First-principles data

Calculations on orthorhombic CrZrGe in Pnma with PBE yield a total magnetization of 0.00 μB per formula unit.

Calculations on tetragonal Sn₂Mn₂Ba in I4/mmm with optB86b-vdW yield a magnetic moment per formula unit of 0.00 μB.

Calculations on hexagonal Au₂Sr in P6/mmm with r²SCAN yield a total magnetic moment per formula unit of 0.00 μB.

With r2SCAN+rVV10, we obtain for cubic BiPb₃ in Pm3̄m a M_tot per f.u. of 0.00 μB.

With r2SCAN+rVV10, we obtain for trigonal PdRa₆Te₃ in P3̄m1 a magnetic moment per formula unit of 0.00 μB.

Calculations on orthorhombic NiZn₃Te₅ in Cmcm with r2SCAN+rVV10 (remark: the magnetic order is undecided) yield a magnetic moment of 0.35 μB/formula unit.

Calculations on orthorhombic Ni₄EuSi₂ in Pnma with PBE+U (remark: another spin order may be lower) yield a total spin moment of 6.99 μB/formula unit.

Calculations on monoclinic Fe₂CuNa₃O₆ in C2 with r²SCAN yield a net moment of 0.00 μB/formula unit.